Simulation summary

tetragonal Nb5P3 in No. 140, spin-orbit: if heavy; linear response in r2SCAN; λep (r2SCAN, with any SOC correction): 1.20